Simulation summary

AlMo (R-3m); SCAN+rVV10; conventional cell volume (hexagonal axes): 91.83 Å³; number of formula units Z: 3; volume per atom: 15.30 Å³